First-principles data

## Ag$_{9}$InGa$_{2}$ (space group P4/mmm)
r2SCAN results
shear modulus G: 20.2 GPa
modulus of elasticity in tension: 56.7 GPa
Poisson ratio: 0.40
ρ: 9.73 g/cm3
bulk modulus under hydrostatic loading: 94.8 GPa
universal anisotropy index A^U: 4.8